We ran r2SCAN+rVV10 on C18H24O2 [P-1] and found that its m_e* (DOS) is 3.1 m_e, its CB effective density of states at 300 K is 1.4e+20 cm^-3, its gap to the next-higher conduction band is 0.49 eV, its effective mass of a hole (m*_h) is 3.3 m_e, its DOS effective mass m*_DOS (holes) is 5.1 m_e and its effective valence band density of states (300 K) is 2.9e+20 cm^-3.
We ran PBEsol+DMFT on Lu5FeAg4 [P4/mmm] (lattice fixed to that of Sc5FeAg4) and found that its maximum dynamically screened moment of a d shell in the paramagnetic state is 0.268 μ_B, its largest instantaneous d-shell magnetic moment is 1.658 μ_B and its quasiparticle mass enhancement is 1.074.
We ran DFT-r2SCAN on PbSc2O4 [Pnma] and found that its magnetic moment is 0.00 μ_B/atom.
We ran DFT-r2SCAN on NaPdZn [Cmcm] and found that its E_f is -0.31 eV atom⁻¹.
We ran DFT-HSE06 on TlLa(SO4)2 [R-3m] and found that its calculated E_gap is 6.77 eV.
When AgMg(110) on V-ended V2AlC(0001) (211 MAX structure) is calculated with r2SCAN+rVV10, the reversible work per unit area to separate the interface into two free surfaces is 3.09 J m-2, the work of adhesion W_ad (at most 2γ_metal) is 2.18 J m-2, the wetting angle is 0 degrees and the interface spacing is 2.37 Å.
When W2AlB2 [P4/mbm] is calculated with DFT-r2SCAN, the main component V_zz of the EFG tensor at B is -0.58 ×10²¹ V/m², the B quadrupolar asymmetry parameter η_Q is 0.42, the absolute value of the nuclear quadrupole coupling constant of boron is 0.574 MHz and the highest B NQR frequency is 0.295 MHz.
When FeCu4ZnAl2 [P4/mmm] is calculated with DFT-r2SCAN, the main component V_zz of the EFG tensor at Zn is 0.97 ×10²¹ V/m², the Zn quadrupolar asymmetry parameter η_Q is 0.00, the absolute value of the nuclear quadrupole coupling constant of zinc is 2.86 MHz and the highest Zn NQR frequency is 0.859 MHz.
We ran DFT-HSE06 on Pb4SSeTe2 [P4mm] and found that its calculated E_gap is 0.82 eV.
When niobium tetraiodide (023) [Cmc2_1] is calculated with r2SCAN+rVV10, the surface energy is 0.17 J m-2.
When Y4Ag3Zn [P4/mmm] (+2% (001) biaxial strain) is calculated with DFT (LDA), the electronic density of states near the Fermi level (within about 0.2 eV) is 0.734 states/eV per atom.
When GaPoBr [Pnnm] is calculated with r2SCAN+rVV10, the c-axis hole effective mass is 0.17 m_e, the hole effective mass along [100] is 0.75 m_e and the m_h* along b is 2.1 m_e.
When BiAuO2 [C2/m] is calculated with DFT-r2SCAN, the m_e* (DOS) is 0.34 m_e, the CB effective density of states at 300 K is 5e+18 cm^-3, the gap to the next-higher conduction band is 1.34 eV, the effective mass of a hole (m*_h) is 2.0 m_e, the DOS effective mass m*_DOS (holes) is 7.4 m_e and the effective valence band density of states (300 K) is 5e+20 cm^-3.
We ran DFT-HSE06 on NpSCl [Pmmn] and found that its calculated E_gap is 2.86 eV.
When Fe5NiGa2 [I4/mmm] is calculated with PBEsol+DMFT, the maximum dynamically screened moment of a d shell in the paramagnetic state is 1.915 μ_B and the largest instantaneous d-shell magnetic moment is 2.391 μ_B.
We ran r2SCAN+rVV10 on C12H19NO4 [P2_1] and found that its E_above_hull is 135 meV per atom, its cohesive energy of the solid is 4.59 eV atom⁻¹ and its ρ is 1.36 g/cc.
When MoFe11C4 [P1] is calculated with DFT-r2SCAN, the mean atomic volume is 10.0 Å³ per atom.
We ran r2SCAN+D3 on amorphous Sb25Si11Ge8Te56 (remark: a learned potential made the glass) and found that its formation energy is 0.019 eV atom⁻¹.
We ran r2SCAN+U on ZnMnGeO4 [Pnma] and found that its main component V_zz of the EFG tensor at Zn is 2.24 ×10²¹ V/m², its Zn quadrupolar asymmetry parameter η_Q is 0.73, its absolute value of the nuclear quadrupole coupling constant of zinc is 6.62 MHz, its highest Zn NQR frequency is 1.83 MHz, its main component V_zz of the EFG tensor at Mn is 2.29 ×10²¹ V/m² and its Mn quadrupolar asymmetry parameter η_Q is 0.44.
When La3GaO6 [Cmc2_1] is calculated with DFT-HSE06, the calculated E_gap is 5.48 eV.
We ran DFT-PBEsol on TiAu4 [C2/m] and found that its E_f is -0.27 eV atom⁻¹.
We ran DFT-PBEsol on Ca2AgZn3 [R-3m] and found that its softest optical mode frequency at q = 0 (negative if unstable) is 95.33 1/cm, its phonon-limited in-plane resistivity ρ_ab at 300 K is 13.05 μΩ cm, its e-ph resistivity at 300 K (I ∥ c) is 15.61 μΩ cm, its λ is 0.369 and its electronic mean free path at T = 300 K is 9.164 nm.
We ran DFT-r2SCAN on Ta5W17Ge2 [P4mm] and found that its mean atomic volume is 16.2 Å³ per atom.
We ran DFT-r2SCAN on ordered Y4Sn2.5Ge0.5 [I-4] and found that its Ge 4s PDOS per atom integrated over occupied states is 1.4, its band center ε_4s − E_F of occupied Ge states is -8.40 eV, its Ge 4p PDOS per atom integrated over occupied states is 3.3 and its band center ε_4p − E_F of occupied Ge states is -2.14 eV.
We ran DFT-HSE06 on the (111) surface of Pb2MgTeO6 [Fm-3m] (ending in half a plane of Mg over PbO3, from the bulk band edges) and found that its surface electron affinity χ is 1.75 eV.
When PtSeTe [P-3m1] (-2.25% [1-100] uniaxial strain, lateral dimensions fixed) is calculated with HSE06+D3(BJ) (remark: without LO-TO splitting), the maximum zone-center phonon frequency (no LO-TO splitting) is 239 1/cm.
We ran r2SCAN+rVV10 on AuV2Te6 [C2/m] and found that its 5d-projected local density of states at the Fermi level per eV per gold atom is 0.074, its 3d-projected local density of states at the Fermi level per eV per vanadium atom is 0.83, its 5s-projected local density of states at the Fermi level per eV per tellurium atom is 0.014 and its 5p-projected local density of states at the Fermi level per eV per tellurium atom is 0.26.
We ran r2SCAN+rVV10 on RaSrAs6 [Cm] and found that its calculated electronic band gap E_g with SOC included is 0.00 eV.
We ran r2SCAN with HSE06 band edges on TiSi deposited on AlN (000-1) (remark: this method failed its lab check) and found that its E_c − E_F at the interface is 2.49 eV and its E_F − E_v at the interface is 3.12 eV.
When EuBr2 [P4/n] is calculated with r2SCAN+rVV10, the vibrational free energy at 50 K is 16 meV per atom, the vibrational free energy at 100 K is 7 meV per atom, the vibrational free energy at 200 K is -24 meV per atom, the vibrational free energy at 298 K is -68 meV per atom, the vibrational free energy at 600 K is -246 meV per atom and the vibrational free energy at 1000 K is -542 meV per atom.
When Sc21Zr6N26 [R-3m] is calculated with DFT-r2SCAN, the energy width ΔE of the transparent range above the lowest plasmon resonance is 0.00 eV, the width of the spectral range with hyperbolic behavior is 0.00 eV, the CIE 1976 a,b chroma is 18, the lightness L* is 39, the CIE a* is 2 and the b* (yellowness/blueness) is -18.
We ran DFT-HSE06 on fluorine on the oxygen site paired with silicon on the hafnium site in ordered Hf0.5Zr0.5O2 [Pc] (ordered alloy structure) (remark: some electrons of F_O–Si_Hf(-5) may be the host's own; F_O–Si_Hf(-5) may not be converged) and found that its metastable (5-/4-) level relative to the valence band maximum is 5.42 eV and its metastable (5-/4-) level's depth below the conduction band minimum is 0.16 eV.